Simulation summary

Sn8Ge(SCN)7NSF8 (space group Cm) was studied in HSE06+D3, where its calculated energy band gap equals 2.62 eV.

CaFe2(PO4)2 (space group C2/c) was studied in HSE06 hybrid DFT, where its calculated energy band gap equals 3.83 eV.

Within HSE06 hybrid DFT, Li2SrCaBi2 (space group P-3m1) (with the lattice vectors of Li2SrCaSb2) is found to have a calculated energy band gap of 0.84 eV.

NaLuGeO4 (space group Pnma) was studied in r2SCAN0, where its calculated energy band gap equals 6.72 eV.

Sn4H6Cl10Si4 (space group P-1) was studied in HSEsol, where its calculated energy band gap equals 4.17 eV.

ScZrBi (space group P4/nmm) was studied in HSE06 hybrid DFT, where its calculated energy band gap equals 0.00 eV.

ZrIr4Si2 (space group Pnma) was studied in r2SCAN meta-GGA, where its calculated energy band gap equals 0.00 eV.

Within DFT (PBEsol), La2Sc2InN5 (space group R3m) (on the lattice of Y2Sc2InN5) is found to have a calculated energy band gap of 0.20 eV.